Simulation summary

CdSc2S4 (I-4)
functional: LDA
cell volume: 343.0 Å³
number of formula units Z: 2
volume per atom: 24.50 Å³